First-principles data

1. Mn₅Fe₂Pt₃ [P4/mmm]: OFR2 (remark: another spin order may be lower) net magnetic moment per formula unit 19.07 μB